Within optPBE-vdW, Be2ZnCdS4 [Pm] is found to have a unit cell volume of 147.8 Å³, a number of formula units Z of 1 and a volume per atom of 18.48 Å³.
NaCdP [P63/mmc] was studied in GAM, where its conventional cell volume equals 146.5 Å³ and its number of atoms in the cell equals 6.
LiCrF3 [P213] was studied in DFT-PBEsol, where its volume of the unit cell (20 atoms) equals 221.0 Å³ and its volume per atom equals 11.05 Å³.
Th2CN [R-3m] was studied in DFT (LDA), where its cell volume (hexagonal axes, Z = 3) equals 211.4 Å³ and its volume per atom equals 17.62 Å³.
Within DFT (r2SCAN), Cs2PdC2 [P-3m1] is found to have a unit-cell volume (5 atoms) of 147.4 Å³.
CoAl [P213] was studied in MACE-MPA-0 (machine-learned potential), where its volume of the conventional unit cell equals 96.64 Å³ and its number of atoms in the cell equals 8.
V4Nb2N3 [C2/m] was studied in MACE-MPA-0 (machine-learned potential), where its unit cell volume equals 210.1 Å³ and its number of formula units Z equals 2.
Ga2Al2As3Sb [Amm2] was studied in GFN1-xTB (tight binding), where its unit cell volume equals 382.8 Å³ and its number of atoms in the cell equals 16.